Simulation summary

crystal  space group  theory  result
cubic BaTiO3  Pm-3m  r²SCAN  cell volume 63.88 Å³; number of formula units Z 1; volume per atom 12.78 Å³
MgFeC$_{2}$O$_{6}$  R-3, no. 148  MACE-MPA-0 (machine-learned potential)  volume of the conventional unit cell (hexagonal axes) 296.5 Å³; number of atoms in the cell 30
CoPtH$_{2}$  R-3m, no. 166  r²SCAN  conventional cell volume (hexagonal axes) 101.3 Å³; number of atoms in the cell 12
KTiO(NO$_{3}$)$_{3}$  P2$_{1}$, no. 4  r²SCAN+rVV10  unit-cell volume (30 atoms) 394.2 Å³
YbFe4Ge2  P42/mnm  PET-OMat-S (machine-learned potential)  unit-cell volume 192.6 Å³; number of formula units Z 2
HfNb$_{3}$C$_{4}$  Pm-3m, no. 221  SevenNet-0 (machine-learned potential)  unit cell volume 93.39 Å³; number of atoms in the cell 8
GaAl$_{2}$P$_{3}$  Imm2, no. 44  GFN1-xTB (tight binding)  unit cell volume (Z = 2) 261.0 Å³; volume per atom 21.75 Å³
CaF$_{2}$  P4$_{2}$/mnm, no. 136  PBEsol+D3(BJ)  volume of the conventional unit cell (Z = 2) 92.05 Å³; volume per atom 15.34 Å³